monoclinic Na₃Ce₂CrS₆ (C2/m) was studied in DFT (r2SCAN), where its unscreened plasma frequency equals 0.27 eV, its r.m.s. Fermi speed equals 0.53 ×10⁵ m/s, its ρλ equals 468 ×10⁻¹⁶ Ω m², its minimum plasma frequency equals 0.15 eV, its plasma frequency along the direction where it is highest equals 0.38 eV and its resistivity–mean free path product along the best axis equals 286 ×10⁻¹⁶ Ω m².
A Br dopant on a S site in rhombohedral RbPt₂S₃ (R3̄m) was studied in r2SCAN with HSE06 band edges, where its PL FWHM (300 K, hole capture, initial charge 0) equals 0.38 eV.
Ag2SO4 (I-42m) was studied in r2SCAN+SOC, where its undoped thermopower at 900 K with ∇T along a equals -288 μV/K and its intrinsic c-axis thermopower at 900 K equals -522 μV/K.
Cu6InGa (Pmm2) was studied in DFT (r2SCAN), where its imaginary part of the interband dielectric function at 0.5 eV equals 77, its imaginary part of the interband dielectric function at 0.75 eV equals 28, its imaginary part of the interband dielectric function at 1 eV equals 13, its imaginary part of the interband dielectric function at 1.25 eV equals 7.1, its imaginary part of the interband dielectric function at 1.5 eV equals 6.7 and its imaginary part of the interband dielectric function at 2 eV equals 3.0.
RbSb2 (C2/m) was studied in r2SCAN+rVV10, where its effective mass of holes at 7° to the ab-plane normal equals 0.40 m_0, its hole effective mass at 7° from the a axis equals 0.83 m_0 and its hole eff. mass (b direction) equals 1.4 m_0.
Within r2SCAN+U, rhombohedral Ni₂MnGeO₆ (R3) (at T = 300 K) is found to have a phonon thermal conductivity (κ_ph) of 17 W/mK, an isotopically pure κ_ph of 17 W/mK, a lattice thermal conductivity at a crystallite size of 100 nm of 9.4 W/mK, a lattice contribution to the thermal diffusivity of 5.3 mm²/s, an isochoric heat capacity Cv of 3.23 MJ/(m³ K) and an anharmonic linewidth/frequency (heat-capacity-weighted, %) of 1.2.
Within DFT (r2SCAN), orthorhombic ordered Ga₀.₂₅Al₀.₇₅ (Pmmm) is found to have a bulk elastic modulus of 83 GPa.
monoclinic CuMn(PO₄)₂ (P2₁/m) was studied in DFT (r2SCAN), where its volume equals 10.7 Å^3/atom.
Within r2SCAN+U, SnV(PO4)2 (P21/m) is found to have a P 3p orbital occupancy per atom of 1.0, a mean energy of the filled phosphorus 3p states measured from the valence band edge of -8.15 eV, an O 2p orbital occupancy per atom of 4.9 and a mean energy of the filled oxygen 2p states measured from the valence band edge of -5.95 eV.
Within band alignment (HSE06, as a correction to r2SCAN), the (110) orthorhombic Dy₃CoO₆ surface (Cmc2₁) (remark: 4f levels left out) is found to have a HSE06 conduction band offset relative to InP of 1.52 eV, a HSE06 valence band offset (hole barrier) from InP of 0.39 eV and a limiting energy barrier from InP at the lowest-energy facet with the HSE06 hybrid functional of 0.39 eV.
Within r2SCAN+rVV10, orthorhombic RbTl₃I₄ (Cmmm) is found to have a hull distance of 21 meV per atom, an E_coh of 2.66 eV per atom, a ρ_calc of 5.74 g/cm3 and an energy of formation including the spin-orbit interaction of -0.882 eV per atom.
Within r2SCAN+rVV10, rhombohedral Cs₄RbCuSb₂ (R3̄m) is found to have a hull distance of 32 meV per atom, an E_coh of 2.19 eV per atom, a ρ_calc of 4.50 g/cm3 and an energy of formation including the spin-orbit interaction of -0.486 eV per atom.
monoclinic CoTe₅ (P2/m) was studied in DFT (LDA), where its lowest zone-centre optic mode frequency (negative when imaginary) equals -62.08 cm^-1.
Within r2SCAN+rVV10, triclinic C₄₀H₂₄N₆O₈Zn₂ (P1̄) is found to have an electron effective mass at 10° from [011] of 4.3 m_0, a m_e* at 12° from the (100) plane normal of 7.8 m_0 and an electron effective mass at 14° from [011̄] of 12 m_0.
Within DFT (r2SCAN), monoclinic ordered In₀.₂₅Al₀.₇₅N (Cm) is found to have a temperature coefficient of the conduction band edge at 300 K (fixed lattice) of -0.17 meV/K, a zero-point renormalization of the conduction band minimum at fixed lattice parameters of -113 meV and an electron–phonon renormalisation of the conduction band minimum at 300 K with fixed lattice parameters of -140 meV.
trigonal CaIrSiO₆ (P3̄1c) was studied in DFT (r2SCAN), where its band gap pressure coefficient equals -4.3 meV/GPa, its theoretical derivative of the band gap with respect to ln V equals 0.51 eV, its theoretical volume deformation potential of the minimum direct band gap equals -0.01 eV, its volume dependence of the magnetic moment, ∂ln m/∂ln V equals 0.06 and its bulk modulus equals 118 GPa.